DFT results

[r2SCAN shifted to the HSE06 gap] ZrEuRbF7 [Cmcm]: computed absorption onset relative to the band gap = 0.03 eV, direct optical absorption onset E_onset at 10 μm⁻¹ = 2.61 eV, α at 589 nm (direct transitions only) = 0.00 per μm, ideal solar conversion efficiency of a 0.5 micron thick PV cell without phonon-assisted absorption = 8.7 %
[r2SCAN+rVV10 shifted to the HSE06 gap] C14H8Cl2N2O4 [P-1]: computed absorption onset relative to the band gap = 0.11 eV, direct optical absorption onset E_onset at 10 μm⁻¹ = 2.46 eV, α at 589 nm (direct transitions only) = 0.00 per μm, ideal solar conversion efficiency of a 0.5 micron thick PV cell without phonon-assisted absorption = 11.8 %
[r2SCAN+U shifted to the HSE06 gap] Mn4LiO8 [P212121]: computed absorption onset relative to the band gap = 0.06 eV, direct optical absorption onset E_onset at 10 μm⁻¹ = 2.85 eV, α at 589 nm (direct transitions only) = 0.00 per μm, ideal solar conversion efficiency of a 0.5 micron thick PV cell without phonon-assisted absorption = 9.5 %
[r2SCAN+rVV10 shifted to the HSE06 gap] Fr4K2BiSb [P-6m2]: computed absorption onset relative to the band gap = 0.35 eV, direct optical absorption onset E_onset at 10 μm⁻¹ = 1.64 eV, α at 589 nm (direct transitions only) = 18 per μm, ideal solar conversion efficiency of a 0.5 micron thick PV cell without phonon-assisted absorption = 4.8 %
[r2SCAN shifted to the HSE06 gap] MnCr2GeSe6 [R3]: computed absorption onset relative to the band gap = 0.12 eV, direct optical absorption onset E_onset at 10 μm⁻¹ = 1.01 eV, α at 589 nm (direct transitions only) = 46 per μm, ideal solar conversion efficiency of a 0.5 micron thick PV cell without phonon-assisted absorption = 25.2 %
[r2SCAN+rVV10 shifted to the HSE06 gap] U2Tl3KTe6 [C2/m]: computed absorption onset relative to the band gap = 0.19 eV, direct optical absorption onset E_onset at 10 μm⁻¹ = 1.86 eV, α at 589 nm (direct transitions only) = 20 per μm, ideal solar conversion efficiency of a 0.5 micron thick PV cell without phonon-assisted absorption = 27.0 %
[r2SCAN+rVV10 shifted to the HSE06 gap] AgGa2Br8 [C2/m]: computed absorption onset relative to the band gap = 0.01 eV, direct optical absorption onset E_onset at 10 μm⁻¹ = 1.21 eV, α at 589 nm (direct transitions only) = 20 per μm, ideal solar conversion efficiency of a 0.5 micron thick PV cell without phonon-assisted absorption = 31.2 %
[r2SCAN+rVV10 shifted to the HSE06 gap] SnCuYTe3 [P21/m]: computed absorption onset relative to the band gap = 0.73 eV, direct optical absorption onset E_onset at 10 μm⁻¹ = 1.93 eV, α at 589 nm (direct transitions only) = 18 per μm, ideal solar conversion efficiency of a 0.5 micron thick PV cell without phonon-assisted absorption = 17.3 %